DFT results

Q: What does r2SCAN give for rhombohedral Ba3Pd7Sn2 (R-3m)?
A: The orbital-resolved DOS at EF for Ba 5d (eV⁻¹ per Ba atom) is 0.33, the orbital-resolved DOS at EF for Pd 4d (eV⁻¹ per Pd atom) is 0.20, the orbital-resolved DOS at EF for Sn 5s (eV⁻¹ per Sn atom) is 0.075 and the orbital-resolved DOS at EF for Sn 5p (eV⁻¹ per Sn atom) is 0.44.

Q: What does r2SCAN+rVV10 give for CuNb2S4 (P3m1)?
A: The zz component of the Cu electric-field-gradient tensor in its principal axis system is -4.26 ×10²¹ V/m², the quadrupole asymmetry parameter for copper is 0.00, the Cu quadrupolar coupling magnitude is 22.7 MHz and the highest nuclear quadrupole resonance frequency of copper is 11.3 MHz.

Task: estimate the r2SCAN result for tetragonal NbCoIrGa (I-4m2).
Answer: Co quadrupolar coupling magnitude 60.8 MHz, highest nuclear quadrupole resonance frequency of cobalt 13.0 MHz, zz component of the Ga electric-field-gradient tensor in its principal axis system 3.79 ×10²¹ V/m², quadrupole asymmetry parameter for gallium 0.00, Ga quadrupolar coupling magnitude 15.7 MHz and highest nuclear quadrupole resonance frequency of gallium 7.83 MHz

Q: What does LDA give for orthorhombic NbWTa2Te8 (Pmm2)?
A: The density of states within about 0.4 eV of the Fermi energy is 0.634 states/eV per atom.

Measurements on unstrained CdIn2S4 (spinel, Fd-3m) find a band gap of 2.28 eV (300 K, indirect, allowed, optical).
Q: What does HSE06+D3(BJ) give for CdIn2S4 (R3m) (on the lattice of ZnIn2S4)?
A: The calculated E_gap is 0.53 eV.

Task: estimate the r2SCAN result for tetragonal ErFe2B2 (I4/mmm).
Answer: reflectivity at 450 nm 49 %, reflectivity at 550 nm 53 %, reflectivity at 633 nm 52 % and reflectivity at 650 nm 52 %

Q: What does r2SCAN give for Gd6BiO12 (R-3)?
A: The modulus of rigidity (G) is 54.0 GPa, the Young's modulus E is 144 GPa, the Poisson coefficient is 0.34, the crystal density is 8.12 g/cc, the modulus of hydrostatic compression is 147 GPa and the universal anisotropy index A^U is 0.48.

Task: estimate the r2SCAN+SOC result for monoclinic C3H12Li2N6O7S (C2/c).
Answer: SOC-induced valence-band spin splitting 0.00 meV, valence-band spin-splitting coefficient α 0.00 eV Å, conduction-band spin splitting 0.00 meV and spin-splitting strength α in the conduction band 0.00 eV Å

Task: estimate the r2SCAN+rVV10 with HSE06 band edges result for Mg-site Al in tetragonal MgHgSe2 (P-4m2).
Answer: ε(1+/0) − Ev 1.50 eV and Ec − ε(1+/0) 0.01 eV

Q: What does r2SCANh give for Ca2AlBiO6 (I4/m)?
A: The calculated E_gap is 2.87 eV.

Task: estimate the HSE06 result for W-site Re complexed with a W vacancy defect in 2H-WSe2 (remark: the donor level of Re_W is probably too deep).
Answer: pairing energy for Fermi energy at the valence band edge (positive if bound) 0.13 eV, pairing energy for Fermi energy at mid-gap (positive if bound) 0.83 eV, pairing energy for Fermi energy at the conduction band edge (positive if bound) 1.03 eV and pairing energy for neutral pair from neutral constituents (positive if bound) 1.22 eV

Q: What does r2SCAN give for YGe2 (Cmmm) (at 300 K)?
A: The median free path of the heat carriers is 5.3 nm, the median group velocity of heat-carrying phonons is 2.0 km s⁻¹ and the median heat-carrier lifetime is 2.5 ps.

Task: estimate the r2SCAN result for Ag2Sc2GeO6 (C2/m).
Answer: mean on-site force constant Φii of Ag 125 N/m, mean on-site force constant Φii of Sc 255 N/m, mean on-site force constant Φii of Ge 384 N/m and mean on-site force constant Φii of O 213 N/m

Q: What does PET-OMat-S (machine-learned potential) give for MoPt5 (Cmmm) (remark: without LO-TO splitting)?
A: The highest Γ-point phonon frequency is 185 cm^-1.

Task: estimate the r2SCAN result for tetragonal Mn3FeAl4 (P4/mmm).
Answer: largest atom-resolved magnetic moment 3.26 μ_B, volume magnetization μ0M 0.09 T, modulus of the electron spin polarization P(EF) 17 % and energy of the lowest non-ferromagnetic order relative to the ferromagnetic state -32 meV per magnetic atom

Task: estimate the HSE06+D3 result for tetragonal BCl (P4_2/nmc) (at 0.5 GPa).
Answer: calculated E_gap 4.19 eV

Q: What does r2SCAN give for Sr2Be2SnO6 (R-3m)?
A: The Be quadrupolar coupling magnitude is 1.68 MHz, the highest nuclear quadrupole resonance frequency of beryllium is 0.842 MHz, the zz component of the Sn electric-field-gradient tensor in its principal axis system is -3.18 ×10²¹ V/m², the quadrupole asymmetry parameter for tin is 0.00, the zz component of the O electric-field-gradient tensor in its principal axis system is 5.22 ×10²¹ V/m² and the quadrupole asymmetry parameter for oxygen is 0.56.

Q: What does r2SCAN give for monoclinic Cu2C5NH4SCl (Pc)?
A: The position of the strongest infrared absorption band is 1610 cm^-1, the infrared intensity IIR of the strongest IR-active phonon is 500 km/mol, the sum of IR intensities is 1406 km/mol and the largest ωLO among the polar modes is 3185 cm^-1.

Task: estimate the r2SCAN result for the (010) surface plane of orthorhombic Mg2Ni3Pt (Cmcm).
Answer: work function 4.08 eV

Task: estimate the r2SCAN+U result for the (010) surface of VO2 (Pca21) (ending in O over V, O and O).
Answer: calculated surface band gap 0.59 eV

Task: estimate the r2SCAN result for tetragonal Ca4ZnGa (P4/mmm).
Answer: ε″ (interband, 0.5 eV) 82, ε″ (interband, 0.75 eV) 34, ε″ (interband, 1 eV) 28, ε″ (interband, 1.25 eV) 20, ε″ (interband, 1.5 eV) 13 and ε″ (interband, 2 eV) 7.0

Task: estimate the r2SCAN+rVV10 with HSE06 band edges result for Fm-3m PbSe(100) on Ibam Ba2ZnSb2(010).
Answer: valence-band offset (film minus the substrate) -0.549 eV and conduction-band offset (film minus the substrate) -0.854 eV

Task: estimate the DSH result for a neutral H interstitial in Al2NP (Pmn21) (32-atom cell).
Answer: calculated electronic gap between occupied and empty levels 0.000 eV

Q: What does r2SCAN give for monoclinic Zr2Zn (C2/m)?
A: The atomic volume is 20.4 A^3/atom.

Task: estimate the r2SCAN+rVV10 result for monoclinic Sr2AuAs2 (C2/m).
Answer: elastic tensor component C46 -1.0 GPa

Q: What does r2SCAN+rVV10 give for monoclinic C4H10CaN2O10 (C2/c)?
A: The per-atom electron population of the occupied H(1s) states is 0.6 and the centre of gravity of the occupied H 1s states with respect to the top of the valence band is -5.08 eV.

Q: What does r2SCAN with HSE06's shift give for amorphous Ge40Si21Te21Se18 (remark: a learned potential made the glass; this method failed a lab check: Tauc gap, between like materials)?
A: The calculated Tauc bandgap Eg is 0.652 eV.

Q: What does r2SCAN give for tetragonal Mg4Pd5Ga (P4/mmm)?
A: The ε″ (interband, 3 eV) is 6.6 and the ε″ (interband, 5 eV) is 5.3.

Task: estimate the r2SCAN result for Hf2SiO (P63/mmc) (+1.5% biaxial strain in the (0001) plane, other dimensions held).
Answer: lowest zone-centre optic mode frequency (negative when imaginary) 57.43 cm^-1

Q: What does r2SCAN+U give for monoclinic La5Ti4O15 (P2_1/c)?
A: The ΔE_hull is 43 meV/atom and the crystal density is 6.32 g/cc.

Q: What does r2SCAN give for Cs3RbRe2O8 (C2/m)?
A: The Bader partial charge averaged over Cs sites is 0.89 e, the Bader partial charge averaged over Rb sites is 0.88 e, the Bader partial charge averaged over Re sites is 2.57 e and the Bader partial charge averaged over O sites is -1.09 e.

Task: estimate the r2SCAN+rVV10 with HSE06 band edges result for trigonal Te (10-10) on cubic TiCoSb (100).
Answer: valence-band offset (film minus the substrate) 0.50 eV and conduction-band offset (film minus the substrate) -0.49 eV